Simulation summary

| Crystal | Symmetry | System | Theory | Remark | Mean electron effective mass [m_e] |
|---|---|---|---|---|---|
| Ti₂Pt₂GeSi | P4̄m2, #115 | - | r2SCAN meta-GGA | doubtful | 0.58 |
| RbKNaP | F4̄3m, #216 | - | SCAN+rVV10 | - | 0.18 |
| HAs₂PO₆ | P2₁/c, #14 | - | r²SCAN+rVV10 | - | 1.30 |
| CaInAlF₆ | P312, #149 | - | rMS-RPBEl | - | 1.04 |
| NaTbSiS₄ | P2₁/m, #11 | - | r2SCAN meta-GGA | - | 1.00 |
| YAsO₄ | P2₁/c, #14 | - | r2SCAN meta-GGA | - | 0.51 |
| RbScTe₂ | P6₃/mmc, #194 | - | r²SCAN+rVV10 | - | 0.69 |
| BeCd₃S₄ | I4̄2m, #121 | +2% uniaxial strain along [110] | GGA-PBEsol | - | 0.17 |
| KNd2NbO6 | C2/m | - | r2SCAN meta-GGA | - | 1.70 |
| Rb₅UTe₅ | C2/m, #12 | - | r²SCAN+rVV10 | - | 2.40 |
| GdInTe2 | R-3m | - | r²SCAN+rVV10 | - | 0.66 |
| CsAsTe₂ | R3m, #160 | - | PBEsol+D3(BJ) | - | 0.12 |
| KZnMnBr5 | C2/c | - | r²SCAN+U+rVV10 | - | 0.40 |
| Y3In2Ga3O12 | Ia-3d | - | r2SCAN meta-GGA | - | 0.35 |
| C₁₆H₁₁ClN₂O₄ | P1̄, #2 | - | r²SCAN+rVV10 | - | 45.00 |
| C₁₄H₁₀O₄N₂ | P1̄, #2 | - | r²SCAN+rVV10 | - | 2.50 |